Calculated properties

When Gd2Mn2Ni5Cu3 (space group P2/m) is calculated with r²SCAN, the shear modulus is 64 GPa and the Young's modulus is 164 GPa.
We ran r²SCAN on LaTiIr (space group P4/nmm, tetragonal) and found that its shear modulus is 17.5 GPa, its Young's modulus is 49.8 GPa, its Poisson ratio is 0.42, its density is 9.40 g/cm³, its hydrostatic bulk modulus is 102 GPa and its universal anisotropy index is 1.6.